crystal, symmetry, method, remark, result
BeZnTe2, I-42d, DFT (r2SCAN), -, cell volume V 406.7 Å³; number of atoms in the cell 16
ThCr2Si2-type Ni2LaAs2, -, r²SCAN-L, -, unit cell volume 174.9 Å³; number of atoms in the cell 10
Al4GaAs4Sb, R3m, DFT-PBE, -, unit-cell volume (hexagonal axes) 746.3 Å³; number of formula units Z 3
AgLiSc2S4, Ima2, DFT-PBEsol, -, unit cell volume (32 atoms) 581.1 Å³; volume per atom 18.16 Å³
CoFe, Cmmm, DFT (LDA), -, volume of the conventional unit cell (4 atoms) 41.84 Å³; volume per atom 10.46 Å³
MoHfN2, P-3m1, DFT-PBE, -, cell volume V 44.02 Å³; number of atoms in the cell 4
CuCrAs, P-62m, DFT-PBE, not the ground state, cell volume V (Z = 3) 137.0 Å³
NbLiB3H, Cmcm, DFT (r2SCAN), -, unit cell volume 209.8 Å³; number of atoms in the cell 24
Ba2HgB2O6, C2/m, DFT (r2SCAN), -, unit cell volume (Z = 2) 314.2 Å³
Rb2Pb2Te3, C2/c, r²SCAN+rVV10, -, volume of the unit cell 1138 Å³; number of formula units Z 4
Zn6GaZrTiO4N5, Cc, hybrid DFT (HSE06), -, volume of the conventional unit cell 891.4 Å³; number of formula units Z 4
In2AsSb, P-4m2, DFT-PBEsol, -, unit cell volume 125.2 Å³; number of formula units Z 1